r²SCAN with HSE06 band edges run on zircon-type ScPO4 [I41/amd], S on O's site (remark: further charges may be stable) finished: transition level below conduction band (+4/+2) = 6.20 eV